Computed values

- Ag5 Cu1 (space group No. 123): r2SCAN meta-GGA resistivity times mean free path along worst axis 9.45 ×10⁻¹⁶ Ω m²
- Br1 Eu2 P1 (space group No. 166): r2SCAN+rVV10 resistivity times mean free path along worst axis 173 ×10⁻¹⁶ Ω m², spin polarisation of current 98 %